Simulation summary

At the HSE06 level, NbAuPd (#67) shows a unit-cell volume of 199.6 Å³ and a number of atoms in the cell of 12.

According to HSE06, CdAsP (#33) has a unit-cell volume of 304.8 Å³, a number of formula units Z of 4 and a volume per atom of 25.40 Å³.